Computed values

- Na2TlGaSe4 (space group I-42m): r2SCAN+rVV10 n-type DOS effective mass 1.5 mₑ, CB effective density of states at 300 K 4.5e+19 per cm³, spacing of the two lowest CBs 1.83 eV, mh 0.79 mₑ, effective hole mass for density of states calculations 2.3 mₑ, 300 K effective density of valence-band states NV 8.8e+19 per cm³
- Li₄SeO₅ (space group C2/c), missing Li atom, site (0.11, 0.17, 0.44), multiplicity 8, Wyckoff letter f: r2SCAN with HSE06 band edges (remark: further charges may be stable) zero-phonon line for electron capture in charge state 0 2.96 eV, reorganization energy for electron capture by the q = 0 defect 1.46 eV, mean phonon energy Eph for capture of an electron by the 0 charge state 69 meV, lower bound on the Huang–Rhys factor S for electron capture in charge state 0 21.2, classical CC-diagram barrier to nonradiative electron trapping by a defect of charge 0 0.39 eV, luminescence peak if a centre of charge 0 captures an electron radiatively 1.51 eV